r2SCAN with HSE06 band edges run on Ba4Ti3O10 (Fmm2), Fe on Ti's site, site 8c at 0 0.14 0.49 finished: donor level (+1/0) above Ev = 1.32 eV, donor level (+1/0) below Ec = 2.52 eV, acceptor level (0/−1) above Ev = 1.52 eV, acceptor level (0/−1) below Ec = 2.32 eV, double acceptor level (−1/−2) above Ev = 3.08 eV
r2SCAN with HSE06 band edges run on Be2Si2AsP3 (C2), interstitial H finished: transition level (+1/−1) above Ev = 1.16 eV, transition level (+1/−1) below Ec = 0.52 eV
HSE06 hybrid DFT run on orpiment (arsenic trisulfide) (#14), Mg atom occupying an As lattice site (MgAs), Wyckoff position 4e at (0.1, 0.31, 0.23) finished: transition level (+3/+1) above Ev = 0.31 eV, transition level (+3/+1) below Ec = 2.41 eV, transition level (+1/−1) above Ev = 1.09 eV, transition level (+1/−1) below Ec = 1.63 eV
HSE06 hybrid DFT run on Ta2O3(TeO3)2 (P21/c), interstitial O finished: double donor level (+2/+1) above Ev = 1.70 eV, double donor level (+2/+1) below Ec = 2.97 eV, transition level (+1/−2) above Ev = 2.10 eV, transition level (+1/−2) below Ec = 2.58 eV
DD-RSH-CAM run on Ba2SeS (R-3m), S on Se's site finished: transition level (+2/0) above Ev = 0.15 eV, transition level (+2/0) below Ec = 3.44 eV
r2SCAN with HSE06 band edges run on zinc oxalate (ZnC2O4) (#14), S atom occupying an O lattice site (SO), Wyckoff position 4e at (0.2, 0.2, 0.82) (remark: further charges may be stable) finished: donor level (+1/0) above Ev = 0.97 eV, donor level (+1/0) below Ec = 4.21 eV
HSE06 hybrid DFT run on stannite Cu2CdSiTe4 (I-42m), Cu on Cd's site finished: acceptor level (0/−1) above Ev = 0.04 eV, acceptor level (0/−1) below Ec = 1.25 eV
HSE06 hybrid DFT run on DyLi3Sb2 (#164), Li vacancy (VLi), site at 0 0 0, multiplicity 1, Wyckoff letter a (remark: 4f levels left out) finished: acceptor level (0/−1) above Ev = 0.00 eV, acceptor level (0/−1) below Ec = 0.12 eV